Simulation summary

| Formula | Space group | Functional | Remark | Result |
|---|---|---|---|---|
| Hf2ZrSnO8 | No. 1 | PET-OMat-S (machine-learned potential) | - | unit-cell volume 143.5 Å³; number of formula units Z 1 |
| Sc3Pd2Hg3 | No. 189 | r2SCAN meta-GGA | - | unit-cell volume 158.0 Å³; number of atoms in the cell 8 |
| double perovskite Sr2CoReO6 | - | DFT (PBEsol) | - | unit-cell volume (Z = 2) 240.2 Å³; volume per atom 12.01 Å³ |
| TaNb2P3 | No. 71 | PET-MAD-S 1.6 (machine-learned potential) | - | unit-cell volume (12 atoms) 198.4 Å³ |
| ZrCuGa | No. 62 | r2SCAN meta-GGA | - | unit-cell volume (Z = 4) 196.2 Å³; volume per atom 16.35 Å³ |
| Mg2Pt2Sn | No. 164 | r2SCAN meta-GGA | - | unit-cell volume (Z = 1) 95.60 Å³; volume per atom 19.12 Å³ |
| CaSiN2 | No. 122 | r2SCAN meta-GGA | - | unit-cell volume (Z = 4) 191.7 Å³; volume per atom 11.98 Å³ |
| MnRe2FeB4 | No. 6 | HSE06 hybrid DFT | doubtful | unit-cell volume (Z = 1) 75.49 Å³; volume per atom 9.437 Å³ |
| ZnGeO3 | No. 15 | DFT (PBE) | - | unit-cell volume (Z = 8) 503.1 Å³ |
| Li3BiZn2O6 | No. 12 | HSE06 hybrid DFT | - | unit-cell volume 241.0 Å³; number of atoms in the cell 24 |
| IrGa | P63/mmc | DFT (PBEsol) | - | unit-cell volume (4 atoms) 62.99 Å³ |
| SnS3 | No. 166 | r2SCAN+rVV10 | - | unit-cell volume (hexagonal axes, Z = 6) 579.4 Å³ |